DFT results

ordered MoS1.25Te0.75 (space group Pm) / vdW-DF-cx / unit cell volume 246.4 Å³ / number of atoms in the cell 12 / volume per atom 20.53 Å³
SnAu6Ag2 (space group Immm) / r²SCAN / unit cell volume (18 atoms) 325.6 Å³